Simulation summary

DFT-LDA predicts that 2H-WSe$_{2}$ has a unit cell volume (6 atoms) of 117.9 Å³ and a volume per atom of 19.65 Å³. r2SCAN meta-GGA gives RuNi$_{2}$Al$_{3}$ intermetallic (space group No. 123) a unit cell volume (6 atoms) of 73.93 Å³. MACE-MPA-0 (machine-learned potential) gives Sr$_{2}$P$_{2}$O$_{7}$ (space group No. 12) a unit cell volume of 334.0 Å³ and a number of atoms in the cell of 22. DFT (PBE) gives Ge$_{3}$Hf$_{3}$N$_{8}$ (space group No. 44) a unit cell volume (28 atoms) of 342.4 Å³ and a volume per atom of 12.23 Å³.